- BrS2ScSn (Pnma): r2SCAN+rVV10 unit cell volume 490.0 Å³, number of formula units Z 4, volume per atom 24.50 Å³
- CoNi4Pd3 (I4/mmm): HISS unit cell volume (16 atoms) 215.3 Å³
- Br4Cs2F2W (C2/m): r2SCAN+U+rVV10 unit cell volume (18 atoms) 535.9 Å³, volume per atom 29.77 Å³
- Al2Cu (P4/mmm): WC unit cell volume 47.88 Å³, number of atoms in the cell 3, volume per atom 15.96 Å³
- Hg3S2Te (P63mc): r²SCAN unit cell volume (12 atoms) 350.3 Å³
- CdMg2Se2Te (Cmc21): r2SCAN+rVV10 unit cell volume (Z = 4) 691.9 Å³
- GaS3Tm (Ama2): HSE06+D3 unit cell volume (Z = 4) 472.0 Å³
- BaO2Zn (Cmcm): GGA-PBEsol unit cell volume 244.3 Å³, number of atoms in the cell 16
- NiTi2W (P4/mmm): GGA-PBEsol unit cell volume (Z = 1) 57.53 Å³
- CuMgZn3 (P31): r²SCAN unit cell volume 658.4 Å³, number of formula units Z 9, volume per atom 14.63 Å³
- F3Mn (C2/c): r2SCAN+U unit cell volume 202.4 Å³, number of atoms in the cell 16
- FLuO (R-3m): r2SCAN+D4 unit cell volume (hexagonal axes, Z = 6) 221.6 Å³
- InNbO3 (R3m): GGA-PBEsol unit cell volume (hexagonal axes, 15 atoms) 200.5 Å³, volume per atom 13.37 Å³
- HfIn2Zr3 (P-3m1): optB88-vdW unit cell volume 133.9 Å³, number of atoms in the cell 6, volume per atom 22.31 Å³
- NSiTh (R-3m): r²SCAN unit cell volume (hexagonal axes) 347.9 Å³, number of atoms in the cell 18
- Be7Cd24MgSe32 (P-43m): r2SCAN+rVV10 unit cell volume 1627 Å³, number of formula units Z 1
- Ba2NSnSr (Imma): r2SCAN+rVV10 unit cell volume 632.6 Å³, number of atoms in the cell 20
- SeTe4Zn5 (I-4m2): CAM-B3LYP unit cell volume 556.4 Å³, number of formula units Z 2
- AlCl3 (C2/m): PBE+D3(BJ) unit cell volume (Z = 4) 355.8 Å³
- Li2NO2P (Cmc21): r²SCAN unit cell volume 228.1 Å³, number of formula units Z 4, volume per atom 9.506 Å³
- As2CsNi4 (P63/mmc): r²SCAN unit cell volume (14 atoms) 251.3 Å³, volume per atom 17.95 Å³
- CoGeNa2O4 (Pmn21): r2SCAN+U unit cell volume 212.6 Å³, number of formula units Z 2
- CaI8Pb3 (P-3m1): PBEsol+D3(BJ) unit cell volume (12 atoms) 446.1 Å³
- Al2CNd2Ru2 (C2/m): PET-OMat-S (machine-learned potential) unit cell volume 272.3 Å³, number of atoms in the cell 14, volume per atom 19.45 Å³
- Co6Ge6Sc (P6/mmm): GGA-PBEsol unit cell volume (Z = 1) 167.8 Å³, volume per atom 12.91 Å³
- Bi4Cu7Mn (Amm2): SevenNet-l3i5 (machine-learned potential) (remark: doubtful: it relaxed to a cell whose proportions differ from the given one's by over 8%) unit cell volume (24 atoms) 440.4 Å³, volume per atom 18.35 Å³
- Hg4S3Se (Pmm2): GGA-PBEsol unit cell volume (8 atoms) 210.9 Å³
- CdRb2S4Si (Fddd): r2SCAN+rVV10 unit cell volume 1871 Å³, number of atoms in the cell 64, volume per atom 29.23 Å³
- Ba4PSb3Zn2 (Cm): MACE-MPA-0 (machine-learned potential) unit cell volume (20 atoms) 690.0 Å³, volume per atom 34.50 Å³
- Ti2Ta (P6/mmm): EAM (force field) unit cell volume (3 atoms) 54.28 Å³
- Nb2O8TaTi (Pm): MACE-MPA-0 (machine-learned potential) unit cell volume (12 atoms) 142.5 Å³
- Ba2Cu2La2O11Ti2 (P4/mmm): r²SCAN unit cell volume 245.1 Å³, number of formula units Z 1